Calculated properties

Mo8O21 in C2 by r²SCAN+U => V/N 14.5 A^3/atom
tetragonal calcium silver fluoride (CaAgF4) in I4/mcm, No. 140, (110) facet by r2SCAN (remark: may be polar) => E_surf 0.70 J m-2
amorphous Ge6S57Se37 by r²SCAN+rVV10 (remark: a learned potential made the glass) => density ρ 2.968 g/cm3, elastic modulus 10.045 GPa, average coordination number 2.120, average bond length 2.204 Å, energy of formation ΔEf 0.041 eV atom⁻¹
CaCrP4O12 in C2/c by r²SCAN+U => mean Bader atomic volume of calcium 11.9 Å³, mean Bader atomic volume of chromium 10.3 Å³, mean Bader atomic volume of phosphorus 2.9 Å³, mean Bader atomic volume of oxygen 16.6 Å³
orthorhombic tungsten oxide (W5O12) in Pbcn, No. 60 by r²SCAN+U => maximum on-site magnetic moment 1.36 μ_B, μ0M 0.00 T, energy of the lowest non-ferromagnetic order relative to the ferromagnetic state -33.2 meV per magnetic atom
orthorhombic intermetallic Y2CoSn4 in Amm2, No. 38 by r2SCAN => K 69.5 GPa
rhombohedral ordered Ba0.5Sr0.5F in R-3m, No. 166, at 300 kelvin by r2SCAN (remark: metallic, and in good metals electrons carry most of the heat; the lattice part leaves out scattering by electrons, so may be too high) => phonon thermal conductivity in the a direction inside one 100 nm grain 2.8 W/m·K, phonon thermal conductivity in the b direction inside one 100 nm grain 2.8 W/m·K, lattice thermal conductivity along the c axis within a single 100 nm grain 2.7 W/m·K
IrS2 in Pnma by r²SCAN, corrected for spin-orbit coupling => E_form -0.52 eV atom⁻¹; vs experimental value: formation enthalpy = -138 kJ/mol